Calculations on BiPt3Sb2 [Cmcm] with SOGGA11 yield a unit-cell volume of 513.4 Å³ and a number of atoms in the cell of 24. Calculations on Gd8C4Br3 [R-3m] with r2SCAN+rVV10 yield a unit-cell volume (hexagonal axes) of 997.7 Å³, a number of formula units Z of 3 and a volume per atom of 22.17 Å³. With PBEsol, we obtain for Pb3SeTe2 [Immm] a unit-cell volume of 380.9 Å³, a number of atoms in the cell of 12 and a volume per atom of 31.74 Å³. Calculations on monoclinic molybdenum(IV) telluride with PBE+D3(BJ) yield a unit-cell volume (Z = 4) of 288.5 Å³.